First-principles data

| compound | space group | system | theory | remark | result |
|---|---|---|---|---|---|
| tetragonal intermetallic Co2PtAl3(110) surface | P4/mmm | 7.9 Å thick film | DFT (r2SCAN) | doubtful: the reference from which the result counts may be unsound | surface energy γ 1.9 J m⁻² |
| O60La40 glass | - | Ru(La) | hybrid DFT (HSE06) | this method failed its lab check; a learned potential made the glass | site-to-site spread (1σ) of the (+3/+2) transition level above the valence band maximum 0.32 eV; site-to-site spread (1σ) of the (+2/+1) transition level above the valence band maximum 0.15 eV; site-to-site spread (1σ) of the (+1/0) transition level above the valence band maximum 0.13 eV; site-to-site spread (1σ) of the (0/-1) transition level above the valence band maximum 0.16 eV |
| orthorhombic intermetallic Y6RhPt5 | Immm | - | DFT (r2SCAN) | - | DOS(EF) (with SOC) 0.42 per eV per atom; cohesive energy including spin-orbit coupling 5.80 eV atom⁻¹ |
| RbAu(N3)4 | C2/c | - | DFT (r2SCAN) | - | Vzz at the Rb nucleus 1.90 ×10²¹ V/m²; EFG asymmetry parameter η at the Rb site 0.12; Rb quadrupolar coupling magnitude 6.13 MHz; highest nuclear quadrupole resonance frequency of rubidium 3.07 MHz |
| Ba2HfAs3 | Cmcm | - | hybrid DFT (HSE06) | - | calculated energy band gap 0.0 eV |
| tetragonal calcium indium sulfide | P4122 | - | DFT (r2SCAN) | - | energy spacing of the two uppermost valence bands 0.00 eV |
| orthorhombic lanthanum titanium trioxide | Pnma | La_Ti + Ti_La antisite pair, charge: 0 | r2SCAN+U | - | formation energy of a close antisite pair 4.20 eV |
| Ti2Ni2Sn | P42/mnm | - | DFT (r2SCAN) | - | intraband plasma frequency 1.90 eV; RMS Fermi velocity 2.09 ×10⁵ m/s; resistivity–mean free path product (ρλ) 32.5 ×10⁻¹⁶ Ω m²; minimum plasma energy ħω_p 1.79 eV; largest intraband plasma frequency 2.09 eV; product of resistivity and electron mean free path along the most favourable axis 28.8 ×10⁻¹⁶ Ω m² |
| monoclinic intermetallic ZnGa6Al | C2/m | - | DFT (r2SCAN) | - | ε2^inter(3 eV) 8.0; ε2^inter(5 eV) 2.3 |
| orthorhombic intermetallic Fe6PdPt5 | Immm | - | r2SCAN+SOC | - | magnetocrystalline anisotropy constant 9.11 MJ/m³; magnetic anisotropy ΔE 1.6 meV per magnetic atom; magnetocrystalline anisotropy field μ₀H_A 15 T; hardness parameter κ 2.26; theoretical limit of the magnetic energy product (BH)_max 447 kJ/m³; spin magnetization 1.50 T |
| orthorhombic lead chloride (PbCl3) | Pmmn | - | r2SCAN+rVV10 | - | electron occupation of the 6s subshell per lead atom 2.0; occupied Pb 6s band center relative to the Fermi level -6.73 eV; electron occupation of the 6p subshell per lead atom 1.2; electron occupation of the 3p subshell per chlorine atom 5.3; occupied Cl 3p band center relative to the Fermi level -2.75 eV |
| cubic silver palladium phosphide (AgPdP) | F-43m | - | DFT (PBEsol) | - | single-crystal elastic constant C44 32.23 GPa; isotropically averaged Drude plasma energy 6.883 eV; direction-averaged ρλ 7.735 10⁻¹⁶ Ω m²; Hill-averaged Poisson ratio 0.380; vL (polycrystal) 4.715 km/s; shear sound speed (polycrystalline) 2.078 km/s |
| tetragonal TaK2SbO6 | P4/mmm | - | DFT (r2SCAN) | - | ΔEf -2.3 eV atom⁻¹ |
| tetragonal lanthanum iron gallium boride (LaFe2Ga2B) | P4/mmm | - | DFT (r2SCAN) | - | maximum spin moment within an atomic sphere 2.11 μB; energy by which the best altermagnetic configuration is favored over the best non-altermagnetic one -77 meV per magnetic atom |
| monoclinic Sm2Ce2C2I2Br3 | C2/m | - | r2SCAN+rVV10 | - | Bader volume averaged over Ce sites 21.7 Å³; Bader volume averaged over Sm sites 19.6 Å³; Bader volume averaged over C sites 15.3 Å³; Bader volume averaged over I sites 43.5 Å³; Bader volume averaged over Br sites 37.0 Å³ |
| monoclinic rubidium cobalt iridium sulfide (RbCoIrS3) | P21/m | - | hybrid DFT (HSE06) | - | calculated energy band gap 2.1 eV |